formula & symmetry & system & theory & remark & result \\
\hline
monoclinic Cu2 Se3 Ti1 & #12 & titanium-on-copper antisite defect, site 4i at 0.04 0 0.16 & r2SCAN with HSE06 band edges & further charges may be stable & emission width at 300 K (electron capture at charge +2) 0.19 eV \\
monoclinic vanadium pentoxide (V$_{2}$O$_{5}$) & #12 & oxygen-site chlorine, site 4i at 0.15 0 0.48 & r2SCAN+rVV10 with HSE06 band edges & further charges may be stable & emission width at 300 K (hole capture at charge 0) 0.44 eV \\
SrCa5O6 & C2/m & O vacancy, site 8j at 0.24 0.33 0.75 & r2SCAN with HSE06 band edges & further charges may be stable & emission width at 300 K (electron capture at charge +2) 0.56 eV \\
clinopyroxene MgGeO3 & C2/c & Li on Mg's site, site 4e at 0 0.73 0.25 & r2SCAN with HSE06 band edges & further charges may be stable & emission width at 300 K (electron capture at charge 0) 0.72 eV \\
rhombohedral Bi1 O3 Y1 & #161 & yttrium self-interstitial & r2SCAN with HSE06 band edges & - & emission width at 300 K (hole capture at charge +2) 0.71 eV \\
trigonal Ge1 O6 Sr1 Te1 & #149 & germanium-on-tellurium antisite defect & r2SCAN with HSE06 band edges & further charges may be stable & emission width at 300 K (electron capture at charge -1) 0.70 eV \\
triclinic calcium magnesium pyrophosphate (CaMgP$_{2}$O$_{7}$) & #2 & magnesium-site vanadium & r2SCAN with HSE06 band edges & further charges may be stable & emission width at 300 K (electron capture at charge +1) 0.81 eV \\
PbUO4 & Pbcm & U on Pb's site & r2SCAN with HSE06 band edges & further charges may be stable & emission width at 300 K (electron capture at charge +3) 0.46 eV \\